First-principles data

r2SCAN-L run on IrCu2 [P-3m1] finished: volume of the conventional unit cell (3 atoms) = 38.83 Å³
HSE06 run on NaBrF2 [R-3m] finished: cell volume (hexagonal axes, 12 atoms) = 222.0 Å³
SevenNet-l3i5+D3(BJ) (machine-learned potential) run on MoSSe [P-6m2] finished: unit cell volume = 110.9 Å³, number of formula units Z = 2
r2SCAN+rVV10 run on UPdSb [P6_3/mmc] finished: cell volume V = 139.6 Å³, number of atoms in the cell = 6
GGA-PBEsol run on PbHg2Sc3Hf3N5 [R3m] finished: unit cell volume (hexagonal axes, Z = 3) = 623.7 Å³
PET-OMAD-S (machine-learned potential) run on Pb2Zn2Se3Te [Pm] finished: conventional cell volume = 223.7 Å³, number of formula units Z = 1
r2SCAN+rVV10 run on Ag5MnBr12 [C2/m] finished: unit-cell volume = 958.0 Å³, number of atoms in the cell = 36, volume per atom = 26.61 Å³
r²SCAN run on Y3PdC [Cmcm] finished: unit cell volume (20 atoms) = 439.2 Å³, volume per atom = 21.96 Å³
r2SCAN+rVV10 run on Cu(OH)F [Pc] finished: unit cell volume (8 atoms) = 71.44 Å³
GGA-PBEsol run on Si2CGe [Cm] finished: unit cell volume (16 atoms) = 238.2 Å³
GGA-PBEsol run on HfNb3O8 [Pmmm] finished: unit cell volume = 143.0 Å³, number of atoms in the cell = 12
r2SCAN+rVV10 run on BiScO4 [Cmmm] finished: cell volume (12 atoms) = 153.5 Å³
LDA run on NbSiC2 [P6_3mc] finished: conventional cell volume (8 atoms) = 95.54 Å³
GGA-PBE run on HCdOCl [P6_3mc] finished: unit cell volume (Z = 2) = 128.8 Å³, volume per atom = 16.10 Å³
r²SCAN run on Mn3IrH [Pmm2] finished: volume of the conventional unit cell = 59.20 Å³, number of atoms in the cell = 5
r²SCAN run on CsO3I [R3m] finished: cell volume V (hexagonal axes, 15 atoms) = 307.0 Å³
PBEsol+D3(BJ) run on L12 TaRh3 [Pm-3m] finished: cell volume V = 55.45 Å³, number of atoms in the cell = 4
r2SCAN+rVV10 run on Na3VO4·3H2O [R3] finished: unit cell volume (hexagonal axes, 51 atoms) = 466.7 Å³
r2SCAN+rVV10 run on LiBiCl4 [P-1] finished: volume of the unit cell = 287.8 Å³, number of formula units Z = 2
r²SCAN run on TaRu2 [Cmmm] finished: volume of the conventional unit cell = 179.4 Å³, number of atoms in the cell = 12
PET-OMat-S (machine-learned potential) run on Sn3As4 [P-43m] finished: cell volume = 203.9 Å³, number of formula units Z = 1
MACE-MPA-0 (machine-learned potential) run on Fe3As [Pm-3m] finished: volume of the unit cell = 48.60 Å³, number of atoms in the cell = 4
r²SCAN run on Ni2AgIn4 [R-3m] finished: unit cell volume (hexagonal axes, 21 atoms) = 418.0 Å³, volume per atom = 19.91 Å³
r²SCAN run on CuCo3Al2 [P4/mmm] (remark: doubtful: it relaxed to a cell whose proportions differ from the given one's by over 8%) finished: unit cell volume (Z = 1) = 70.01 Å³, volume per atom = 11.67 Å³
r²SCAN run on wurtzite GaP finished: unit cell volume = 80.91 Å³, number of atoms in the cell = 4, volume per atom = 20.23 Å³
r²SCAN run on LuScNi2B8 [Amm2] finished: cell volume V = 215.0 Å³, number of formula units Z = 2, volume per atom = 8.960 Å³
PET-MAD-S 1.6 (machine-learned potential) run on W4Nb3Mo [Cm] finished: unit cell volume = 266.6 Å³, number of formula units Z = 2, volume per atom = 16.66 Å³
r²SCAN run on InZr2SiS2 [P-3m1] finished: unit cell volume (Z = 1) = 129.7 Å³, volume per atom = 21.62 Å³
r²SCAN run on Fr4HgP2 [C2/m] finished: cell volume V = 664.3 Å³, number of formula units Z = 2
r²SCAN run on Ga3AlN4 [Pm] finished: unit-cell volume = 89.04 Å³, number of formula units Z = 1
r²SCAN run on NiTi11O24 [Pmma] finished: unit-cell volume = 739.4 Å³, number of formula units Z = 2
r2SCAN+rVV10 run on Sr2BiGaSe5 [Cmc2_1] finished: unit cell volume = 980.6 Å³, number of atoms in the cell = 36